Mg2MnSbO6 (P1); r2SCAN+U; switching barrier upper bound 83.2 meV/atom
chalcopyrite zinc silicon phosphide, As substitutional on Si (AsSi); r2SCAN with HSE06 band edges; unpaired electrons (charge +1) 0.00; unpaired electrons (charge 0) 1; unpaired electrons (charge -1) 0.00